Calculated properties

With r2SCAN+rVV10, we obtain for cubic Ag2PtCl6 (space group Fm-3m) a conventional cell volume (Z = 4) of 802.8 Å³.
Calculations on monoclinic AgCuV2O4 (space group Cm) with PBE+U yield a unit cell volume of 401.3 Å³ and a number of atoms in the cell of 32.
Calculations on cubic MgTiNi4 (space group F-43m) with r²SCAN yield a cell volume (Z = 4) of 296.9 Å³.
With GGA-PBEsol, we obtain for rhombohedral FrICl2 (space group R-3m) a unit-cell volume (hexagonal axes, 12 atoms) of 425.5 Å³.
With GGA-PBEsol, we obtain for orthorhombic Cd2HgSe3 (space group Imm2) a volume of the conventional unit cell of 342.5 Å³, a number of atoms in the cell of 12 and a volume per atom of 28.54 Å³.
Calculations on Ni4PdPt3 (space group I4/mmm) with r²SCAN yield a unit cell volume (16 atoms) of 209.5 Å³.
With HSE, we obtain for cubic TiRuAl2 (space group F-43m) a unit-cell volume (16 atoms) of 225.9 Å³ and a volume per atom of 14.12 Å³.
With PET-OMat-S (machine-learned potential), we obtain for CoNiAl (space group I4mm) a unit cell volume of 69.28 Å³, a number of formula units Z of 2 and a volume per atom of 11.55 Å³.
Calculations on cubic Pb4Te3S (space group Pm-3m) with GGA-PBEsol yield a volume of the unit cell of 253.3 Å³ and a number of formula units Z of 1.
Calculations on tetragonal BaPbTi2O6 (space group P4mm) with GGA-PBE yield a conventional cell volume (Z = 1) of 142.7 Å³.
With r2SCAN+rVV10, we obtain for monoclinic Li2SO4·H2O (space group P2_1) a unit cell volume (20 atoms) of 197.8 Å³ and a volume per atom of 9.890 Å³.
Calculations on trigonal SrBeSbH (space group P3m1) with GGA-PBEsol yield a volume of the unit cell (4 atoms) of 73.57 Å³ and a volume per atom of 18.39 Å³.
Calculations on tetragonal In2ZrTi (space group P4mm) with HSE yield a cell volume V (4 atoms) of 87.07 Å³ and a volume per atom of 21.77 Å³.
With r²SCAN, we obtain for Y2ZrO5 (space group C2/c) a cell volume of 437.4 Å³, a number of formula units Z of 4 and a volume per atom of 13.67 Å³.
Calculations on NiAl2O4 (space group I-42d) with r²SCAN yield a unit cell volume (112 atoms) of 1036 Å³ and a volume per atom of 9.250 Å³.
Calculations on Mn3O2Te (space group Ibam) with r²SCAN yield a conventional cell volume (24 atoms) of 405.8 Å³ and a volume per atom of 16.91 Å³.
Calculations on spinel CoCr2O4 (space group Fd-3m) with revPBE yield a cell volume V of 597.0 Å³ and a number of formula units Z of 8.
Calculations on hexagonal MgHf2TiN4 (space group P-6m2) with r²SCAN yield a volume of the conventional unit cell (Z = 2) of 174.9 Å³.
With GGA-PBEsol, we obtain for trigonal KRhSe2 (space group P-3m1) a conventional cell volume of 90.26 Å³ and a number of formula units Z of 1.
With DFT-LDA, we obtain for beta-GaN a cell volume (8 atoms) of 89.80 Å³.
Calculations on monoclinic In2Al2Ga2Te5Se (space group Cm) with r2SCAN+D3(BJ) yield a unit cell volume (Z = 2) of 760.5 Å³ and a volume per atom of 31.69 Å³.
Calculations on orthorhombic Cd3AsAt3 (space group Amm2) with r2SCAN+rVV10 yield a conventional cell volume of 537.0 Å³, a number of formula units Z of 2 and a volume per atom of 38.36 Å³.
With PET-OMat-S (machine-learned potential), we obtain for cubic Fe14CoPd (space group Pm-3m) a unit-cell volume (16 atoms) of 190.0 Å³ and a volume per atom of 11.88 Å³.
With PET-OMat-S (machine-learned potential), we obtain for CuPt-ordered Ga2PAs (space group R3m) a cell volume (hexagonal axes, 12 atoms) of 267.6 Å³.
With rev-vdW-DF2, we obtain for rhombohedral RbAsCl6 (space group R-3) a cell volume (hexagonal axes) of 629.0 Å³ and a number of formula units Z of 3.
Calculations on CdZnS2 (space group P-4m2) with GGA-PBE yield a cell volume V of 91.75 Å³ and a number of formula units Z of 1.
Calculations on PS2 (space group P-3m1) with optB86b-vdW yield a unit cell volume (3 atoms) of 54.39 Å³.
Calculations on zinc-blende FeO with GGA-PBE (remark: not the ground state) yield a unit-cell volume (8 atoms) of 97.98 Å³.
Calculations on ScGa2AlN4 (space group P2/m) with DFT-LDA yield a unit cell volume of 75.02 Å³, a number of atoms in the cell of 8 and a volume per atom of 9.378 Å³.
Calculations on cubic Ag2SeBr6 (space group Fm-3m) with SevenNet-0 (machine-learned potential) yield a unit-cell volume (36 atoms) of 1051 Å³.
With GGA-PBEsol, we obtain for hexagonal PdTl (space group P6/mmm) a unit cell volume (Z = 3) of 126.4 Å³ and a volume per atom of 21.06 Å³.
Calculations on hexagonal Ti6CuSe2 (space group P-62m) with r²SCAN yield a unit cell volume (9 atoms) of 141.7 Å³ and a volume per atom of 15.74 Å³.